DFT results

cubic Nb6AuIn (space group Pm-3, No. 200) | r²SCAN | bulk elastic modulus 178 GPa
cubic Ra6ThO8 (space group Fm-3m, No. 225), (100) surface | r²SCAN | surface energy γ 0.4 J/m^2
C12H6N4O2S (space group P-1) | r2SCAN+rVV10 | DOS effective mass md* of the conduction band 2.4 m_0 | NC (300 K) 9.3e+19 per cm³ | energy distance from the lowest conduction band to the next 0.10 eV | mh* 9.7 m_0 | density-of-states mass md* for holes 5.6 m_0 | Nv at 300 K 3.4e+20 per cm³
Y6RuO12 (space group R-3), (21-34) surface, ending in 2 O over Y2O | r²SCAN | electron work function 5.0 eV
orthorhombic Y2AgAl (space group Pmma, No. 51) | r²SCAN | elastic stiffness C11 114 GPa | elastic stiffness C12 49.5 GPa | elastic stiffness C13 39.1 GPa | elastic stiffness C22 93.1 GPa | elastic stiffness C23 54.3 GPa | elastic stiffness C33 121 GPa
tetragonal La2RhCuAs2O2 (space group P-4m2, No. 115) | r²SCAN | reflectance at 450 nm 30 % | reflectance at 550 nm 30 % | reflectance at 633 nm 27 % | reflectance at 650 nm 26 %
monoclinic Pb(NH3)2Cl2 (space group C2/m, No. 12) | r2SCAN+rVV10 | hole eff. mass (2° from ab-plane normal) 1.1 m_0 | hole effective mass along the b axis 2.5 m_0 | mh at 2° to [100] 6.0 m_0
rhombohedral SrCoNi2 (space group R-3m, No. 166) | r²SCAN | formation enthalpy 0.0 eV per atom
rhombohedral AsS2 (space group R-3m, No. 166) | RPA@r2SCAN | formation enthalpy 0.0 eV per atom
monoclinic Zr2CrSi2 (space group C2/m, No. 12) | r²SCAN | elastic stiffness C44 108 GPa | elastic stiffness C55 95.3 GPa | elastic stiffness C66 111 GPa | elastic stiffness C15 -9.1 GPa | elastic stiffness C25 -1.0 GPa | elastic stiffness C35 8.2 GPa
Sr(NO2)2·H2O (space group P21) | r²SCAN | formation enthalpy -1.1 eV per atom
rhombohedral Hf2Zr2VN5 (space group R-3m, No. 166), substitutional O impurity at the N site (next to 3 Hf and 3 Zr), 1 in 20 | r²SCAN | electronic density of states near the Fermi level (within about 0.4 eV) 0.376 states/eV per atom | spin polarisation near the Fermi level 29.02 % | net spin magnetic moment per cell 8.76 μ_B | highest spin magnetic moment among all atomic sites 1.917 μ_B
low-temperature magnesium nickel hydride | r²SCAN | Ni-site Vzz -0.73 ×10²¹ V/m² | electric field gradient asymmetry η at the nickel nucleus 0.50 | magnitude of the Ni quadrupole coupling constant 2.86 MHz | Ni NQR frequency ν_NQR (highest line) 1.49 MHz
HfAu2 (space group P6/mmm) | N12 (remark: without LO-TO splitting) | highest-frequency Γ mode without LO–TO splitting 167 cm⁻¹
tetragonal ordered Sr2.5Ca0.5Cd2 (space group P4/mmm, No. 123), -2% biaxial strain in the (001) plane | r²SCAN | lattice parameter a 3.972 Å | cell parameter along the c axis 22.37 Å | mass density 4.366 g/cc | mean nearest-neighbour distance 3.505 Å | distance from calcium to the closest atom in its first coordination shell 3.972 Å | longest Ca–X distance (X = first-shell neighbor) 4.158 Å
monoclinic RbRhNpS3 (space group P21/m, No. 11) | r2SCAN+rVV10 | formation enthalpy -1.4 eV per atom
triclinic C26H20B2Br2N4O4 (space group P-1, No. 2) | r2SCAN+rVV10 | average atomic basin volume of carbon from Bader analysis 10.5 Å3 | average atomic basin volume of hydrogen from Bader analysis 5.4 Å3 | average atomic basin volume of boron from Bader analysis 2.0 Å3 | average atomic basin volume of oxygen from Bader analysis 18.9 Å3 | average atomic basin volume of nitrogen from Bader analysis 14.7 Å3 | average atomic basin volume of bromine from Bader analysis 36.0 Å3
rhombohedral ordered Cd0.8Zn0.2S (space group R3m, No. 160), Cd vacancy, site 3a at 0 0 0.2, in the growth that favours it most | r2SCAN with HSE06 band edges (remark: further charges may be stable) | formation energy at the VBM for charge state +4 1.10 eV | formation energy at the VBM for charge state +3 1.35 eV | formation energy at the VBM for charge state +2 1.29 eV | formation energy at the VBM for charge state +1 2.09 eV | formation energy at the VBM for charge state 0 2.52 eV | formation energy at the VBM for charge state -1 3.11 eV
YCuTeS (space group P21/c), Zr on Y's site | r2SCAN with HSE06 band edges | (0/+) defect level above the top of the valence band 1.00 eV | (0/+) defect level below the bottom of the conduction band 0.14 eV
tetragonal Ag4TiSe4 (space group I-42m, No. 121) | PET-OMAD-S+D3(BJ) (machine-learned potential) | lowest q = 0 optical phonon frequency ν_opt (minus sign if imaginary) 13.56 cm⁻¹
rhombohedral SrIr12B6 (space group R-3m, No. 166) | r²SCAN | resistivity × MFP, worst axis 16.6 ×10⁻¹⁶ Ω m²
tetragonal Rb2KOBr (space group P4/mmm, No. 123) | r2SCAN+rVV10 | conduction-band effective mass 0.38 m_0
Ca4P2O(001)/BaSnO3(100) stack | r2SCAN+rVV10 with HSE06 band edges | VBO (Ca4P2O − BaSnO3) 2.88 eV | CBO (Ca4P2O − BaSnO3) 2.33 eV
K2CaSnGeS4 (space group Cm) | GGA-PBEsol | conduction-band effective mass 0.42 m_0